DFT results

Ba3Zn5In2O11 in F-43m, cubic, free carriers (electrons) by HSE06 + spin-orbit coupling → Seebeck coefficient S at T = 900 K and doping concentration 1e+18 cm⁻³ -479 μV K⁻¹, Seebeck coefficient S at T = 900 K and doping concentration 1e+19 cm⁻³ -285 μV K⁻¹, Seebeck coefficient S at T = 900 K and doping concentration 1e+20 cm⁻³ -115 μV K⁻¹
NaC3H2O3N3·H2O in P-1, triclinic, free carriers (electrons) by r²SCAN + spin-orbit coupling (remark: The electrons are so heavy that they may hop rather than move in bands, which the calculation assumes) → Seebeck coefficient S at T = 900 K and doping concentration 1e+18 cm⁻³ -777 μV K⁻¹, Seebeck coefficient S at T = 900 K and doping concentration 1e+19 cm⁻³ -578 μV K⁻¹, Seebeck coefficient S at T = 900 K and doping concentration 1e+20 cm⁻³ -380 μV K⁻¹, Seebeck coefficient S at T = 900 K and doping concentration 1e+21 cm⁻³ -183 μV K⁻¹
Ba2HfS4 in I4/mmm, tetragonal, free carriers (electrons) by HSE06 + spin-orbit coupling → Seebeck coefficient S at T = 900 K and doping concentration 1e+18 cm⁻³ -544 μV K⁻¹, Seebeck coefficient S at T = 900 K and doping concentration 1e+19 cm⁻³ -346 μV K⁻¹, Seebeck coefficient S at T = 900 K and doping concentration 1e+20 cm⁻³ -150 μV K⁻¹
Sr2Zn2O2TeSe in P3m1, trigonal, mobile holes (h⁺) by HSE06 + spin-orbit coupling → Seebeck coefficient S at T = 900 K and doping concentration 1e+18 cm⁻³ 520 μV K⁻¹, Seebeck coefficient S at T = 900 K and doping concentration 1e+19 cm⁻³ 322 μV K⁻¹, Seebeck coefficient S at T = 900 K and doping concentration 1e+20 cm⁻³ 132 μV K⁻¹
K2B12H12 in Fm-3, electrons by r²SCAN + spin-orbit coupling → Seebeck coefficient S at T = 900 K and doping concentration 1e+18 cm⁻³ -564 μV K⁻¹, Seebeck coefficient S at T = 900 K and doping concentration 1e+19 cm⁻³ -367 μV K⁻¹, Seebeck coefficient S at T = 900 K and doping concentration 1e+20 cm⁻³ -181 μV K⁻¹
CsCa(CO3)F in P-62m, hexagonal, free carriers (electrons) by r²SCAN + spin-orbit coupling → Seebeck coefficient S at T = 900 K and doping concentration 1e+18 cm⁻³ -564 μV K⁻¹, Seebeck coefficient S at T = 900 K and doping concentration 1e+19 cm⁻³ -367 μV K⁻¹, Seebeck coefficient S at T = 900 K and doping concentration 1e+20 cm⁻³ -180 μV K⁻¹, Seebeck coefficient S at T = 900 K and doping concentration 1e+21 cm⁻³ -54 μV K⁻¹
gamma-GeSe, mobile holes (h⁺) by r²SCAN + spin-orbit coupling (remark: The undoped crystal's own electrons and holes change the coefficient by 10 μV/K or more up to 10¹⁹ per cm³ at 300 K, up to 10²⁰ at 600 K and up to 10²⁰ at 900 K, and the second set's often at heavier doping and lower temperature too. Those values, of which some even have their sign reversed, hang on the gap, and on giving electrons and holes the same relaxation time. r2SCAN usually makes a gap too narrow. HSE06 gives these bands a gap of 0.21 eV) → Seebeck coefficient S at T = 900 K and doping concentration 1e+18 cm⁻³ -85 μV K⁻¹, Seebeck coefficient S at T = 900 K and doping concentration 1e+19 cm⁻³ -69 μV K⁻¹, Seebeck coefficient S at T = 900 K and doping concentration 1e+20 cm⁻³ 68 μV K⁻¹
C-type La2O3, free carriers (electrons) by HSE06 + spin-orbit coupling → Seebeck coefficient S at T = 900 K and doping concentration 1e+18 cm⁻³ -579 μV K⁻¹, Seebeck coefficient S at T = 900 K and doping concentration 1e+19 cm⁻³ -382 μV K⁻¹, Seebeck coefficient S at T = 900 K and doping concentration 1e+20 cm⁻³ -194 μV K⁻¹
Pb3ZrTi2O9 in Pmm2, orthorhombic, mobile holes (h⁺) by r²SCAN + spin-orbit coupling → Seebeck coefficient S at T = 900 K and doping concentration 1e+18 cm⁻³ 640 μV K⁻¹, Seebeck coefficient S at T = 900 K and doping concentration 1e+19 cm⁻³ 442 μV K⁻¹, Seebeck coefficient S at T = 900 K and doping concentration 1e+20 cm⁻³ 249 μV K⁻¹, Seebeck coefficient S at T = 900 K and doping concentration 1e+21 cm⁻³ 88 μV K⁻¹
YInS3 in P21/m, monoclinic, free carriers (electrons) by r²SCAN + spin-orbit coupling → Seebeck coefficient S at T = 900 K and doping concentration 1e+18 cm⁻³ -626 μV K⁻¹, Seebeck coefficient S at T = 900 K and doping concentration 1e+19 cm⁻³ -428 μV K⁻¹, Seebeck coefficient S at T = 900 K and doping concentration 1e+20 cm⁻³ -236 μV K⁻¹, Seebeck coefficient S at T = 900 K and doping concentration 1e+21 cm⁻³ -95 μV K⁻¹
TbAgPb in P63mc, hexagonal, free carriers (electrons) by HSE06 → Seebeck coefficient S at T = 900 K and doping concentration 1e+18 cm⁻³ -28 μV K⁻¹, Seebeck coefficient S at T = 900 K and doping concentration 1e+19 cm⁻³ -28 μV K⁻¹, Seebeck coefficient S at T = 900 K and doping concentration 1e+20 cm⁻³ -30 μV K⁻¹, Seebeck coefficient S at T = 900 K and doping concentration 1e+21 cm⁻³ -34 μV K⁻¹
K2Na(NH2)3 in P42/m, tetragonal, mobile holes (h⁺) by HSE06 + spin-orbit coupling (remark: The holes are so heavy that they may hop rather than move in bands, which the calculation assumes) → Seebeck coefficient S at T = 900 K and doping concentration 1e+18 cm⁻³ 837 μV K⁻¹, Seebeck coefficient S at T = 900 K and doping concentration 1e+19 cm⁻³ 639 μV K⁻¹, Seebeck coefficient S at T = 900 K and doping concentration 1e+20 cm⁻³ 441 μV K⁻¹, Seebeck coefficient S at T = 900 K and doping concentration 1e+21 cm⁻³ 244 μV K⁻¹
SrMgF4 in Cmcm, orthorhombic, free carriers (electrons) by HSE06 + spin-orbit coupling → Seebeck coefficient S at T = 900 K and doping concentration 1e+18 cm⁻³ -565 μV K⁻¹, Seebeck coefficient S at T = 900 K and doping concentration 1e+19 cm⁻³ -368 μV K⁻¹, Seebeck coefficient S at T = 900 K and doping concentration 1e+20 cm⁻³ -181 μV K⁻¹
Rb2UO2Cl4·2H2O in P-1, triclinic, free carriers (electrons) by r²SCAN + spin-orbit coupling (remark: The electrons are so heavy that they may hop rather than move in bands, which the calculation assumes) → Seebeck coefficient S at T = 900 K and doping concentration 1e+18 cm⁻³ -784 μV K⁻¹, Seebeck coefficient S at T = 900 K and doping concentration 1e+19 cm⁻³ -586 μV K⁻¹, Seebeck coefficient S at T = 900 K and doping concentration 1e+20 cm⁻³ -387 μV K⁻¹, Seebeck coefficient S at T = 900 K and doping concentration 1e+21 cm⁻³ -182 μV K⁻¹
La3MoN5 in I4/mcm, tetragonal, mobile holes (h⁺) by r²SCAN + spin-orbit coupling (remark: The undoped crystal's own electrons and holes change the coefficient by 10 μV/K or more up to 10¹⁹ per cm³ at 900 K, and the second set's often at heavier doping and lower temperature too. Those values hang on the gap, and on giving electrons and holes the same relaxation time. r2SCAN usually makes a gap too narrow. HSE06 gives these bands a gap of 1.48 eV) → Seebeck coefficient S at T = 900 K and doping concentration 1e+18 cm⁻³ 378 μV K⁻¹, Seebeck coefficient S at T = 900 K and doping concentration 1e+19 cm⁻³ 565 μV K⁻¹, Seebeck coefficient S at T = 900 K and doping concentration 1e+20 cm⁻³ 383 μV K⁻¹, Seebeck coefficient S at T = 900 K and doping concentration 1e+21 cm⁻³ 187 μV K⁻¹
RbF·H2O in Pnma, orthorhombic, free carriers (electrons) by HSE06 + spin-orbit coupling → Seebeck coefficient S at T = 900 K and doping concentration 1e+18 cm⁻³ -548 μV K⁻¹, Seebeck coefficient S at T = 900 K and doping concentration 1e+19 cm⁻³ -352 μV K⁻¹, Seebeck coefficient S at T = 900 K and doping concentration 1e+20 cm⁻³ -167 μV K⁻¹
CaLa4Cu6S10 in P-1, triclinic, free carriers (electrons) by r²SCAN + spin-orbit coupling → Seebeck coefficient S at T = 900 K and doping concentration 1e+18 cm⁻³ -769 μV K⁻¹, Seebeck coefficient S at T = 900 K and doping concentration 1e+19 cm⁻³ -571 μV K⁻¹, Seebeck coefficient S at T = 900 K and doping concentration 1e+20 cm⁻³ -373 μV K⁻¹, Seebeck coefficient S at T = 900 K and doping concentration 1e+21 cm⁻³ -181 μV K⁻¹
AsPO5 in P212121, orthorhombic, free carriers (electrons) by HSE06 + spin-orbit coupling → Seebeck coefficient S at T = 900 K and doping concentration 1e+18 cm⁻³ -549 μV K⁻¹, Seebeck coefficient S at T = 900 K and doping concentration 1e+19 cm⁻³ -352 μV K⁻¹, Seebeck coefficient S at T = 900 K and doping concentration 1e+20 cm⁻³ -168 μV K⁻¹
NdZnAsO in P4/nmm, tetragonal, free carriers (electrons) by r²SCAN + spin-orbit coupling → Seebeck coefficient S at T = 900 K and doping concentration 1e+18 cm⁻³ -525 μV K⁻¹, Seebeck coefficient S at T = 900 K and doping concentration 1e+19 cm⁻³ -336 μV K⁻¹, Seebeck coefficient S at T = 900 K and doping concentration 1e+20 cm⁻³ -179 μV K⁻¹
SrSn(PO4)2 in C2/c, electrons by r²SCAN + spin-orbit coupling → Seebeck coefficient S at T = 900 K and doping concentration 1e+18 cm⁻³ -590 μV K⁻¹, Seebeck coefficient S at T = 900 K and doping concentration 1e+19 cm⁻³ -393 μV K⁻¹, Seebeck coefficient S at T = 900 K and doping concentration 1e+20 cm⁻³ -205 μV K⁻¹, Seebeck coefficient S at T = 900 K and doping concentration 1e+21 cm⁻³ -72 μV K⁻¹
YAM (Y4Al2O9), mobile holes (h⁺) by HSE06 + spin-orbit coupling (remark: The holes are so heavy that they may hop rather than move in bands, which the calculation assumes) → Seebeck coefficient S at T = 900 K and doping concentration 1e+18 cm⁻³ 858 μV K⁻¹, Seebeck coefficient S at T = 900 K and doping concentration 1e+19 cm⁻³ 660 μV K⁻¹, Seebeck coefficient S at T = 900 K and doping concentration 1e+20 cm⁻³ 462 μV K⁻¹, Seebeck coefficient S at T = 900 K and doping concentration 1e+21 cm⁻³ 263 μV K⁻¹
rock-salt PbS, mobile holes (h⁺) by HSE06 + spin-orbit coupling → Seebeck coefficient S at T = 900 K and doping concentration 1e+18 cm⁻³ 45 μV K⁻¹, Seebeck coefficient S at T = 900 K and doping concentration 1e+19 cm⁻³ 228 μV K⁻¹, Seebeck coefficient S at T = 900 K and doping concentration 1e+20 cm⁻³ 160 μV K⁻¹
GaAlTe3 in Cc, monoclinic, mobile holes (h⁺) by r²SCAN + spin-orbit coupling (remark: The undoped crystal's own electrons and holes change the coefficient by 10 μV/K or more up to 10¹⁸ per cm³ at 900 K, and the second set's often at heavier doping and lower temperature too. Those values hang on the gap, and on giving electrons and holes the same relaxation time. r2SCAN usually makes a gap too narrow. HSE06 gives these bands a gap of 1.23 eV) → Seebeck coefficient S at T = 900 K and doping concentration 1e+18 cm⁻³ 422 μV K⁻¹, Seebeck coefficient S at T = 900 K and doping concentration 1e+19 cm⁻³ 432 μV K⁻¹, Seebeck coefficient S at T = 900 K and doping concentration 1e+20 cm⁻³ 249 μV K⁻¹, Seebeck coefficient S at T = 900 K and doping concentration 1e+21 cm⁻³ 102 μV K⁻¹
CaNiF6 in R-3, electrons by HSE06 + spin-orbit coupling (remark: The electrons are so heavy that they may hop rather than move in bands, which the calculation assumes) → Seebeck coefficient S at T = 900 K and doping concentration 1e+18 cm⁻³ -891 μV K⁻¹, Seebeck coefficient S at T = 900 K and doping concentration 1e+19 cm⁻³ -692 μV K⁻¹, Seebeck coefficient S at T = 900 K and doping concentration 1e+20 cm⁻³ -494 μV K⁻¹, Seebeck coefficient S at T = 900 K and doping concentration 1e+21 cm⁻³ -294 μV K⁻¹
Sr5As4 in Cmce, orthorhombic, free carriers (electrons) by HSE06 + spin-orbit coupling → Seebeck coefficient S at T = 900 K and doping concentration 1e+18 cm⁻³ -466 μV K⁻¹, Seebeck coefficient S at T = 900 K and doping concentration 1e+19 cm⁻³ -557 μV K⁻¹, Seebeck coefficient S at T = 900 K and doping concentration 1e+20 cm⁻³ -364 μV K⁻¹, Seebeck coefficient S at T = 900 K and doping concentration 1e+21 cm⁻³ -164 μV K⁻¹
Rb2C6O4Br2·2H2O in P21/c, monoclinic, mobile holes (h⁺) by HSE06 + spin-orbit coupling → Seebeck coefficient S at T = 900 K and doping concentration 1e+18 cm⁻³ 771 μV K⁻¹, Seebeck coefficient S at T = 900 K and doping concentration 1e+19 cm⁻³ 573 μV K⁻¹, Seebeck coefficient S at T = 900 K and doping concentration 1e+20 cm⁻³ 374 μV K⁻¹, Seebeck coefficient S at T = 900 K and doping concentration 1e+21 cm⁻³ 166 μV K⁻¹
orthorhombic perovskite YScO3, mobile holes (h⁺) by r²SCAN + spin-orbit coupling → Seebeck coefficient S at T = 900 K and doping concentration 1e+18 cm⁻³ 785 μV K⁻¹, Seebeck coefficient S at T = 900 K and doping concentration 1e+19 cm⁻³ 587 μV K⁻¹, Seebeck coefficient S at T = 900 K and doping concentration 1e+20 cm⁻³ 390 μV K⁻¹, Seebeck coefficient S at T = 900 K and doping concentration 1e+21 cm⁻³ 208 μV K⁻¹
LaZn2PN4 in I-42m, tetragonal, mobile holes (h⁺) by r²SCAN + spin-orbit coupling → Seebeck coefficient S at T = 900 K and doping concentration 1e+18 cm⁻³ 786 μV K⁻¹, Seebeck coefficient S at T = 900 K and doping concentration 1e+19 cm⁻³ 587 μV K⁻¹, Seebeck coefficient S at T = 900 K and doping concentration 1e+20 cm⁻³ 392 μV K⁻¹, Seebeck coefficient S at T = 900 K and doping concentration 1e+21 cm⁻³ 208 μV K⁻¹
Hg2As3Br in C2/c, monoclinic, mobile holes (h⁺) by HSE06 + spin-orbit coupling → Seebeck coefficient S at T = 900 K and doping concentration 1e+18 cm⁻³ 707 μV K⁻¹, Seebeck coefficient S at T = 900 K and doping concentration 1e+19 cm⁻³ 510 μV K⁻¹, Seebeck coefficient S at T = 900 K and doping concentration 1e+20 cm⁻³ 316 μV K⁻¹, Seebeck coefficient S at T = 900 K and doping concentration 1e+21 cm⁻³ 143 μV K⁻¹
Sr4RhNbO8 in Cmmm, holes by r²SCAN + spin-orbit coupling → Seebeck coefficient S at T = 900 K and doping concentration 1e+18 cm⁻³ 771 μV K⁻¹, Seebeck coefficient S at T = 900 K and doping concentration 1e+19 cm⁻³ 573 μV K⁻¹, Seebeck coefficient S at T = 900 K and doping concentration 1e+20 cm⁻³ 375 μV K⁻¹, Seebeck coefficient S at T = 900 K and doping concentration 1e+21 cm⁻³ 182 μV K⁻¹
K2CuAs in Cmcm, orthorhombic, mobile holes (h⁺) by r²SCAN + spin-orbit coupling (remark: The undoped crystal's own electrons and holes change the coefficient by 10 μV/K or more up to 10¹⁸ per cm³ at 900 K, and the second set's often at heavier doping and lower temperature too. Those values hang on the gap, and on giving electrons and holes the same relaxation time. r2SCAN usually makes a gap too narrow. HSE06 gives these bands a gap of 1.87 eV) → Seebeck coefficient S at T = 900 K and doping concentration 1e+18 cm⁻³ 772 μV K⁻¹, Seebeck coefficient S at T = 900 K and doping concentration 1e+19 cm⁻³ 604 μV K⁻¹, Seebeck coefficient S at T = 900 K and doping concentration 1e+20 cm⁻³ 406 μV K⁻¹, Seebeck coefficient S at T = 900 K and doping concentration 1e+21 cm⁻³ 213 μV K⁻¹
AuSn2As3 in Cc, monoclinic, free carriers (electrons) by HSE06 + spin-orbit coupling → Seebeck coefficient S at T = 900 K and doping concentration 1e+18 cm⁻³ -47 μV K⁻¹, Seebeck coefficient S at T = 900 K and doping concentration 1e+19 cm⁻³ -53 μV K⁻¹, Seebeck coefficient S at T = 900 K and doping concentration 1e+20 cm⁻³ -96 μV K⁻¹, Seebeck coefficient S at T = 900 K and doping concentration 1e+21 cm⁻³ -66 μV K⁻¹